CeS (Fm-3m) / LAK / G_iso 40.6 GPa / isotropic Young's modulus 103 GPa / Poisson's ratio of a randomly oriented polycrystal 0.268 / stiffness matrix element C11 180 GPa / stiffness matrix element C12 20.7 GPa / stiffness matrix element C13 20.7 GPa
Mn(VO)2(PO4)2·4H2O (I4/m, No. 87) / r2SCAN+U / 3p orbital population per P atom (occupied states) 1.0 / occupied P 3p band centre relative to the VBM -6.39 eV / 2p orbital population per O atom (occupied states) 5.0 / occupied O 2p band centre relative to the VBM -4.33 eV
SnF3 (100) surface (Fm-3m, No. 225), terminated by F over Sn2F4 / r2SCAN meta-GGA / outward relaxation of surface F atoms relative to the slab center -0.28 Å
Hg4As2O7 (Pnma, No. 62) / r2SCAN meta-GGA / valence-band separation Ev1 − Ev2 0.03 eV
Cs2Rb2CdP2 (R-3m, No. 166) / r2SCAN+rVV10 / effective hole mass parallel to the ab plane 1.9 mₑ / mh* along c 1.2 mₑ
Zr2VIn (P4/mmm) / HSE06 hybrid DFT / density of electronic states g(E) within roughly 0.2 eV on either side of the Fermi level 0.758 states/eV per atom / Fermi velocity averaged over the Fermi surface 3.726 10⁵ m/s / VRH shear modulus G 34.46 GPa / VRH-averaged elastic modulus E 93.75 GPa / stiffness matrix element C11 155.3 GPa / stiffness matrix element C12 103.2 GPa
CdMn2SnCl8 (P2/m, No. 10) / r2SCAN+U+rVV10 shifted to the HSE06 gap / index of refraction at 589 nm along a principal axis tilted 12° from a 2.02 / n (λ = 589 nm, E at 11° to c) 2.03 / refractive index for 589 nm light polarised parallel to the b-axis 2.03
zincblende InP, C_i migration, q=+2 / RPA+ on HSE06's orbitals / activation energy for 3D migration 1.32 eV
Sc4Zr3TaN8 (R-3m, No. 166) / r2SCAN meta-GGA / visible light transmission (VLT) through a 10 nm film 82 % / hyperbolic spectral bandwidth Δ(ħω) 0.00 eV / average interband dielectric loss factor ε″ over the 800–2500 nm band 11
MgCdSi2As4 (I-4), at 300 K / r2SCAN meta-GGA / a-axis lattice thermal conductivity 11 W/m·K / b-axis lattice thermal conductivity 11 W/m·K / phonon thermal conductivity parallel to c 9.5 W/m·K
Y4InSnO (Cmcm, No. 63) / r2SCAN meta-GGA / magnetization 0.053 T / electron spin polarisation at εF 70 %
Mg3AsN (Cmcm) / r2SCAN meta-GGA / net magnetic moment μ 0.00 Bohr magnetons per atom
NiSe2 (P-3m1, No. 164) / r2SCAN+rVV10 / zz component of the Ni electric-field-gradient tensor in its principal axis system 0.80 ×10²¹ V/m² / asymmetry parameter of the electric field gradient at Ni 0.00 / absolute value of eQV_zz/h at the nickel nucleus 3.14 MHz / position of the highest-frequency peak in the nickel NQR spectrum 1.57 MHz / zz component of the Se electric-field-gradient tensor in its principal axis system 6.17 ×10²¹ V/m² / asymmetry parameter of the electric field gradient at Se 0.00
MgLa2C2 (I4/mmm, No. 139) / rMGGAC / computed bandgap energy 0.00 eV
Y6Pd2Ga (Immm, No. 71) / r2SCAN meta-GGA / reflectivity at 450 nm 51 % / reflectivity at 550 nm 54 % / reflectivity at 633 nm 54 % / reflectivity at 650 nm 56 %
SrTeO4 (Pbcn), at 300 K / r2SCAN meta-GGA / median speed of the phonons responsible for heat conduction along the hardest heat-flow direction 1.4 km s⁻¹ / median relaxation time of heat-carrying phonons along the lowest-κ direction 14 ps